First-principles data

We ran r2SCAN on CuZnPdO4 (Imma) and found that its C_V at 50 K is 17.5 J/(mol K), its C_V at 100 K is 51.1 J/(mol K), its C_V at 200 K is 103.6 J/(mol K), its C_V at 298 K is 133.0 J/(mol K), its C_V at 600 K is 161.7 J/(mol K) and its C_V at 1000 K is 170.1 J/(mol K). When trigonal Cs2SnN6H12 (P-3) is calculated with r2SCAN+rVV10, the C_V at 50 K is 67 J/(mol K), the C_V at 100 K is 124 J/(mol K), the C_V at 200 K is 218 J/(mol K), the C_V at 298 K is 279 J/(mol K), the C_V at 600 K is 361 J/(mol K) and the C_V at 1000 K is 414 J/(mol K).